OFR2 run on Hf-Ag-In-Sn compound HfAgInSn (space group Pmmm) finished: unit cell volume = 80.93 Å³, number of atoms in the cell = 4, volume per atom = 20.23 Å³
optB86b-vdW run on ordered GaSb0.75As0.25 (space group P3m1) finished: cell volume V (8 atoms) = 222.1 Å³
PET-OMat-S (machine-learned potential) run on Zn4CdSSe4 (space group Imm2) finished: volume of the unit cell = 481.8 Å³, number of formula units Z = 2, volume per atom = 24.09 Å³
PET-MAD-S 1.6 (machine-learned potential) run on SnSi3 (space group C2/m) finished: volume of the unit cell (16 atoms) = 373.6 Å³, volume per atom = 23.35 Å³